Computed values

Q: What does DFT (r2SCAN) give for tetragonal Mo2Cu (space group I4/mmm)?
A: The resistivity times mean free path, ρλ (in the basal plane) is 7.192 10⁻¹⁶ Ω m² and the resistivity times mean free path, ρλ (along c) is 10.31 10⁻¹⁶ Ω m².

Q: What does DFT (r2SCAN) give for hexagonal NbCu (space group P63/mmc)?
A: The resistivity times mean free path, ρλ (in the basal plane) is 25.61 10⁻¹⁶ Ω m² and the resistivity times mean free path, ρλ (along c) is 27.80 10⁻¹⁶ Ω m².